r²SCAN run on Ac4Be3O9 (space group P212121) finished: magnetic moment = 0.00 μB per formula unit
HSE06 run on Cd₂Ni₃Pt₃ (space group Pmmm) (remark: another spin order may be lower) finished: total magnetic moment = 2.94 μB per formula unit
r²SCAN run on Cu2Mo2O5 (space group P2/m) finished: net moment = 0.00 μB/formula unit
r²SCAN run on HfLuBa₂HO₅ (space group Pmc2₁) finished: magnetic moment = 0.00 μB/formula unit
r²SCAN run on Pd₁₈P₂₃S₁₃ (space group P1) finished: magnetic moment = 0.00 μB per formula unit
r²SCAN run on AlZn₂Zr (space group P4/mmm) finished: magnetic moment = 0.00 μB per formula unit
r²SCAN run on Zn₃CuMg (space group P-3m1) finished: net magnetisation = 0.00 μB per formula unit
r²SCAN run on Rh₂Fe₂H (space group Cmce) finished: net magnetic moment = 8.04 μB/formula unit
AM05 run on AlCo₃ (space group Fm-3m) finished: net magnetisation = 3.74 μB per formula unit
r2SCAN+rVV10 run on NbSb (space group P-6m2) finished: magnetic moment = 0.00 μB/formula unit
r2SCAN+U run on NpPbTlBr₆ (space group P-31c) finished: total spin moment = 4.00 μB/formula unit
r²SCAN run on FeMgCaTe₃ (space group Pmc2₁) finished: magnetic moment per formula unit = 0.00 μB